Computed values

C6H12MnN8O4 (No. 2) | r2SCAN+rVV10 shifted to the HSE06 gap | static refractive index n(0): 1.92 | high-frequency dielectric constant ε∞: 3.68 | refractive index at a wavelength of 589 nm: 2.34 | birefringence Δn at long wavelengths: 0.505 | birefringence (λ = 589 nm): 1.355 | direct-transition absorption onset at α = 1 × 10⁴ cm⁻¹: 2.20 eV
Y5NiSb2 (Pnma) | r2SCAN+rVV10 | Sb NQCC (absolute value): 75.1 MHz | highest Sb NQR frequency: 20.6 MHz
Y4N2Br3Cl3 (Cm) | HSE | V/N: 26.7 Å³/atom
beta-Si3N4, Hf_Si–Al_Si center | HSE (remark: some electrons of Al_Si–Hf_Si(-3) may be the host's own; some electrons of Hf_Si(-2) may be the host's own) | pairing energy (Al_Si^1- + Hf_Si^2- ⇌ (Al_Si–Hf_Si)^3-, positive = bound): -0.83 eV